Calculated properties

According to HSE06+D3(BJ), monoclinic ordered Cd0.25Hg0.75O (space group Pm) has a lowest optical phonon at the zone centre (negative if imaginary) of -40.32 cm⁻¹. At the r²SCAN with HSE06 band edges level, a Ba self-interstitial (Ba_i) in orthorhombic AlBa3F9 (space group Pnma) shows an emission width at 300 K (hole capture at charge +1) of 0.67 eV. At the r²SCAN shifted to the HSE06 gap level, monoclinic Ta2BaN4 (space group Cc) shows a refractive index at 589 nm (at 17° from a) of 2.31, a refractive index at 589 nm (along b) of 2.40 and a refractive index at 589 nm (at 59° from c) of 2.43. At the r²SCAN+rVV10 level, monoclinic Sr6Te3Se2S (space group C2/m) shows a mean Bader basin volume (Sr) of 20.0 Å³, a mean Bader basin volume (Te) of 50.5 Å³, a mean Bader basin volume (Se) of 42.7 Å³ and a mean Bader basin volume (S) of 39.3 Å³. According to r2SCAN, a tetragonal ordered PbZr0.25Ti0.75O3(310) slab (space group I4mm) (terminated by half a plane of O over Pb2Ti2O2, from the bulk band edges) has a surface electron affinity of 3.70 eV. At the r²SCAN+D3(BJ)-ATM level, C4H10N4O2 (space group P21/c) shows a mean electron mass of 2.63 electron masses. According to MACE-MPA-0 (machine-learned potential), rhombohedral GeSnO3 (space group R-3c) (remark: without LO-TO splitting) has a top optical phonon of 672 cm⁻¹. According to r²SCAN+rVV10, AuIrTe4 (space group P2/m) has an elastic constant (C11) of 63.1 GPa, an elastic constant (C12) of 37.9 GPa, an elastic constant (C13) of 9.5 GPa, an elastic constant (C22) of 158 GPa, an elastic constant (C23) of 31.2 GPa and an elastic constant (C33) of 72.7 GPa.